First-principles data

Crystal & Symmetry & System & Functional & Remark & Result \\
\hline
IrSe2 & Pnma & - & DFT (r2SCAN) & - & average partial charge on iridium by Bader partitioning 0.23 e; average partial charge on selenium by Bader partitioning -0.11 e \\
RuY₃ & Pnma & - & DFT (r2SCAN) & metallic, and in good metals electrons carry most of the heat & electronic thermal conductivity κe at 300 K estimated using the Wiedemann-Franz law 5.5 W/(m·K); Pugh's ratio B/G 2.22; P-wave velocity VP 4.18 km/s; transverse sound velocity 2.22 km/s; average acoustic velocity 2.48 km/s; Debye temperature (ΘD) 246 K; κ_min 0.53 W/(m·K) \\
ThCu₂RbCl₈ & P1̄ & - & r2SCAN+U+rVV10 & - & E_above_hull 105 meV/atom; mass per unit volume 3.68 g cm⁻³; spin-orbit-corrected formation energy per atom -1.646 eV atom⁻¹ \\
Pd₅Ir & Cmmm & - & DFT (r2SCAN) & - & N(EF) 1.51 per eV per atom \\
Pd₂La₂Si & Immm & - & DFT (r2SCAN) & - & electric field gradient Vzz at La 8.16 ×10²¹ V/m²; La quadrupolar asymmetry parameter ηQ 0.37; absolute value of eQV_zz/h at the lanthanum nucleus 40.7 MHz; max. NQR freq. (La) 8.59 MHz; electric field gradient Vzz at Pd 21.1 ×10²¹ V/m²; Pd quadrupolar asymmetry parameter ηQ 0.07 \\
Zn₃Zr₁₂Sc & P4/mmm & - & DFT (r2SCAN) & - & scandium 3d density of states at the Fermi energy per eV per scandium atom 0.81; zirconium 4d density of states at the Fermi energy per eV per zirconium atom 0.99; zinc 3d density of states at the Fermi energy per eV per zinc atom 0.013 \\
pyrite-type SiAs2 & Pa-3 & - & DFT (r2SCAN) & - & unscreened Drude ħω_p 3.06 eV; solar absorptance of an opaque sample 51 %; fraction of daylight transmitted by a 10-nm-thick film 19 %; interband ε2 averaged over 800–2500 nm 13 \\
MgZn4S5 & P3m1 & - & DFT (r2SCAN) & - & cell volume per atom 20.2 A^3/atom \\
ZnK₂SiTe₄ & I4̄2m & - & r2SCAN+rVV10 & - & C11 38.1 GPa; C12 15.7 GPa; C13 10.7 GPa; C33 64.8 GPa; C44 14.0 GPa; C66 14.1 GPa \\
Mn₃MoAs₃ & P2/m & - & r2SCAN+rVV10 & - & calculated band gap 0.00 eV \\
Ag2GeSe2S & Cmc21 & electrons & r2SCAN+SOC & The undoped crystal's own electrons and holes change the coefficient by 10 μV/K or more up to 10¹⁸ per cm³ at 900 K, and the second set's often at heavier doping and lower temperature too. Those values hang on the gap, and on giving electrons and holes the same relaxation time. r2SCAN usually makes a gap too narrow. HSE06 gives these bands a gap of 1.05 eV & S (900 K, doping 1e+18 cm⁻³) -238 μV K⁻¹; S (900 K, doping 1e+19 cm⁻³) -203 μV K⁻¹; S (900 K, doping 1e+20 cm⁻³) -87 μV K⁻¹ \\
germanium arsenide & R3m & T = 300 K & r2SCAN+rVV10 & - & frequency ω at which the normalized cumulative κL reaches 50% 62 cm-1; frequency ω at which the normalized cumulative κL reaches 90% 108 cm-1 \\
Fe₂YO₆ & P3̄1m & - & optB88-vdW+U+SOC & - & highest spin moment of any atom 3.263 μB; maximum on-site orbital magnetic moment (absolute value) 0.012 μB \\
ZnMgSe₂ & Pmc2₁ & - & r2SCAN+rVV10 & - & root-mean-square displacement of magnesium atoms along a at 298 K 0.123 Å; square root of the b-axis mean-square displacement of Mg at 298 K 0.123 Å; rms displacement of Mg along c at 298 K 0.126 Å; root-mean-square displacement of zinc atoms along a at 298 K 0.124 Å; square root of the b-axis mean-square displacement of Zn at 298 K 0.126 Å; rms displacement of Zn along c at 298 K 0.122 Å \\
BeCsSiH₅ & Pnnm & - & DFT (r2SCAN) & - & mass per unit volume 2.02 g cm⁻³; decomposition energy ΔEd (compound minus competing phases) 20 meV/atom; energy of cohesion 2.79 eV atom⁻¹ \\
ZnSSe (Se content 62.5%)/HgZnS (Hg content 31.25%) interface, pseudomorphic on Hg₀.₃₁₂₅Zn₀.₆₈₇₅S(001) & - & - & HSE06+SOC & - & conduction band step from the first layer to the second layer -0.733 eV; valence band step from the second layer to the first layer 0.211 eV; calculated band gap of the first layer 2.625 eV; calculated band gap of the second layer 2.103 eV \\
(111̄)-oriented GaAgSeS surface & Cc & outermost layer S, subsurface Ga, from the bulk band edges & DFT (r2SCAN) & - & surface EA 4.79 eV \\
Ga₁₇Co₁₅ & I4/mmm & - & DFT (r2SCAN) & - & mass per unit volume 9.00 g cm⁻³; energy of cohesion 3.86 eV atom⁻¹; N(EF) 0.248 per eV per atom \\
AlNiFeHf & F4̄3m & - & DFT (r2SCAN) & metallic, and in good metals electrons carry most of the heat & Pugh's ratio B/G 1.83; P-wave velocity VP 5.32 km/s; transverse sound velocity 3.00 km/s; average acoustic velocity 3.33 km/s; Debye temperature (ΘD) 413 K; κ_min 1.1 W/(m·K) \\
Na₂RbCsSeS & Pmm2 & - & PET-MAD-S 1.6 (machine-learned potential) & - & energy difference ΔE with respect to the Imm2 ordered configuration 3.354 meV/atom \\
Fe₅YbP₃ & Pnma & - & DFT (r2SCAN) & - & enthalpy of formation -0.60 eV atom⁻¹ \\
cubic RbI (100)/X₁-La₂SiO₅ (100) heterojunction & - & - & r2SCAN+rVV10 with HSE06 band edges & - & valence band step from the substrate to the film 0.731 eV; conduction band step from the substrate to the film -0.905 eV \\
Zn₃Ru₄Nb₂ & P3̄m1 & - & DFT (r2SCAN) & - & electric field gradient Vzz at Nb 3.48 ×10²¹ V/m²; Nb quadrupolar asymmetry parameter ηQ 0.00; absolute value of eQV_zz/h at the niobium nucleus 27.0 MHz; max. NQR freq. (Nb) 4.49 MHz \\
CuEr₃SiS₇ & P6₃ & - & DFT (r2SCAN) & - & largest linear electro-optic coefficient 1.35 pm/V; max. electro-optic FOM (n³r) 23.4 pm/V; highest n³r normalized by the relative permittivity in the field direction 1.43 pm/V \\